First-principles data

At the r2SCAN+rVV10 level, Cmce CoGe<sub>2</sub>(110)/P6<sub>3</sub>/mmc Zr<sub>2</sub>N<sub>2</sub>S(0001) shows a shortest interatomic distance across the interface of 1.95 Å and an interfacial dipole of 0.35 eV.
At the r2SCAN+rVV10 level, Fm-3m ScAs(100)/C2/c SrGa<sub>4</sub>O<sub>7</sub>(110) shows a shortest interatomic distance across the interface of 1.98 Å and an interfacial dipole of 0.924 eV.
According to r2SCAN+rVV10, Pnma Ni3B(001) on P-1 HfZrO4(101) [baddeleyite (-101)] has a shortest interatomic distance across the interface of 1.34 Å and an interfacial dipole of 1.52 eV.
At the r2SCAN+rVV10 level, Fm-3m Au(100) on I-4 ZnIn2Se4(100) shows a shortest interatomic distance across the interface of 2.51 Å and an interfacial dipole of -0.435 eV.
At the r2SCAN+rVV10 level, P6/mmm YSi2(11-20) on Fd-3m La2Zr2O7(110) shows a shortest interatomic distance across the interface of 2.17 Å and an interfacial dipole of 0.98 eV.
At the r2SCAN+rVV10 level, Cmcm HfSi2(010) on P63mc AlN(11-20) shows a shortest interatomic distance across the interface of 2.14 Å.
According to r2SCAN+rVV10, Fd-3m PrPt<sub>2</sub>(110)/P-4m2 InGaP<sub>2</sub>(112) [zincblende (110)] has a shortest interatomic distance across the interface of 2.30 Å and an interfacial dipole of -0.507 eV.
At the r2SCAN+rVV10 level, Fm-3m Th(100)/P6<sub>3</sub>/mmc BN(0001) shows a shortest interatomic distance across the interface of 3.62 Å and an interfacial dipole of 1.32 eV.